Calculated properties

LaThI6 (Pm) was studied in r²SCAN+rVV10, where its conventional cell volume equals 605.4 Å³ and its number of atoms in the cell equals 16. Within DFT-r2SCAN, AgPt3B (P6/mmm) is found to have a conventional cell volume of 146.6 Å³, a number of atoms in the cell of 10 and a volume per atom of 14.66 Å³. Within PET-OMat-S (machine-learned potential), TlAsS2 (R-3m) is found to have a conventional cell volume (hexagonal axes, 12 atoms) of 280.3 Å³. Within SevenNet-0 (machine-learned potential), lacunar spinel V4AlS8 (F-43m) is found to have a conventional cell volume of 916.9 Å³ and a number of formula units Z of 4.